Calculated properties

Formula	Space group	Theory	Remark	Net magnetic moment per formula unit [μB]
barium zirconium sulfide (Ba3Zr2S7)	#5	r²SCAN+rVV10	-	0.00
MgZn3Se4	I-42m	DFT (r2SCAN)	-	0.00
cesium silver fluoride (Cs2AgF4)	#64	vdW-DF-cx	in its own antiferromagnetic order	0.00
lithium cadmium oxide (Li2Cd5O5)	#38	DFT (r2SCAN)	-	0.00
YSc14Zr	P4/mmm	DFT (r2SCAN)	-	0.00
Re4Os5B	P-3m1	DFT (r2SCAN)	-	0.00
Ca-Mg-In compound CaMg3In2	#12	r²SCAN+rVV10	-	0.00
27R-SiC	#160	r²SCANh	-	0.00
calcium zinc silicide (CaZnSi)	#187	DFT (r2SCAN)	-	0.00
L12 Pt3Pb	#221	DFT (PBEsol)	-	0.00
hafnium gold antimonide (Hf2AuSb3)	#115	DFT (r2SCAN)	-	0.00
manganese chromium oxide (Mn2CrO4)	#15	DFT (r2SCAN)	other calculations of this phase find no net moment	2.00
lithium manganese oxide (LiMnO2)	#14	DFT (r2SCAN)	-	0.00
Nb-Al compound Nb3Al	#123	DFT (r2SCAN)	-	0.00
ScTaCN	#129	DFT (r2SCAN)	-	0.00
MgCdSb2	P212121	DFT (r2SCAN)	-	0.00
neptunium nickel germanide (NpNi2Ge2)	#139	SOGGA	not the ground state	3.63
monoclinic CrCl3	-	rev-vdW-DF2	-	3.0
Sr2ZnSi2O7	#113	DFT (r2SCAN)	-	0.00
MnNiSn4	P4/mmm	r²SCAN+SOC	not the ground state	3.71
EuMnRhGe2	I-4m2	DFT (r2SCAN)	-	0.00
Ba3Sr5MnTi7O24	#8	r²SCAN+U	-	0.00
Mg4HgCd2ZnSb16	#1	r²SCAN+rVV10	-	0.00
K-Sr-Pt compound K2Sr2Pt	#164	DFT (r2SCAN)	-	0.00